Computed values

formula & space group & functional & magnitude of the V spin magnetic moment with spin-orbit coupling [μB] \\
\hline
SnVF2 & C2/m & r²SCAN+U+rVV10 & 2.26 \\